Formula & Space group & Method & Result \\
\hline
KNaHfCl6 & P-31c & HSE06 & calculated lowest direct bandgap 5.77 eV; calculated band gap including spin-orbit coupling 5.71 eV; calculated Eg^dir (with SOC) 5.72 eV \\
Tl6AtBr5 & C2/m & HSE06 & calculated lowest direct bandgap 2.52 eV; calculated band gap including spin-orbit coupling 2.07 eV; calculated Eg^dir (with SOC) 2.07 eV \\
α-cadmium orthotellurate & - & HSE06 & calculated lowest direct bandgap 2.38 eV; calculated band gap including spin-orbit coupling 2.38 eV; calculated Eg^dir (with SOC) 2.38 eV \\
WYO4Br & P-1 & r2SCAN & calculated lowest direct bandgap 3.23 eV; calculated band gap including spin-orbit coupling 2.95 eV \\
V2TiNa2S6 & C2/m & HSE06 & calculated lowest direct bandgap 1.06 eV \\
TiLiO2 & P-1 & HSE06 & calculated lowest direct bandgap 1.65 eV \\
K2CaCu6O2(AsO4)4 & C2 & HSE06 & calculated lowest direct bandgap 3.54 eV \\
C6H10N4O4 & P-1 & r2SCAN+rVV10 & calculated lowest direct bandgap 1.77 eV \\